Computed values

r2SCAN + SOC predicts that hole-type charge carriers in Ga$_7$Se$_{10}$ (space group R32, rhombohedral) (remark: The holes are so heavy that they may hop rather than move in bands, which the calculation assumes) has a maximum power factor divided by relaxation time at 300 K of 4.2 ×10¹⁰ W/(m K² s), a maximum power factor divided by relaxation time at 600 K of 5.1 ×10¹⁰ W/(m K² s) and a maximum power factor divided by relaxation time at 900 K of 7.0 ×10¹⁰ W/(m K² s).

PBEsol gives LaZnPO (space group P4/nmm, tetragonal) a lowest zone-center optical phonon frequency (negative if imaginary) of 68.82 1/cm, a direction-averaged lattice contribution to the thermal conductivity at 300 K of 8.795 W/mK, a lattice thermal conductivity perpendicular to the c axis at 300 K of 11.20 W/mK, a κ$_L$ along the c axis at 300 K of 3.976 W/mK and an isotropic average of the lattice thermal conductivity tensor at 300 K in the absence of isotopic disorder of 8.966 W/mK.